Computed values

formula  symmetry  theory  result
RbAgI2  I-4m2  r2SCAN  cell volume 315.2 Å³; number of atoms in the cell 8
C$_8$H$_6$N$_2$O$_2$S$_4$  P$\bar{1}$  r2SCAN+D3(BJ)  conventional cell volume 268.5 Å³; number of atoms in the cell 22
Ca$_2$SbF  Pmmn  PBEsol  unit cell volume 197.7 Å³; number of atoms in the cell 8
Fe$_3$U$_3$Sb$_4$  I$\bar{4}$3d  r2SCAN+rVV10  volume of the conventional unit cell (Z = 4) 847.6 Å³; volume per atom 21.19 Å³
Ge$_6$SiC  R3m  GFN1-xTB (tight binding)  unit cell volume (hexagonal axes, 24 atoms) 507.1 Å³
U$_4$K$_3$O$_{12}$  P4mm  r2SCAN+U  cell volume (19 atoms) 312.4 Å³
SrSeO4  I41/amd  r2SCAN  conventional cell volume (24 atoms) 372.0 Å³; volume per atom 15.50 Å³
TiHfSrBaO$_6$  F$\bar{4}$3m  PBE  conventional cell volume (40 atoms) 544.9 Å³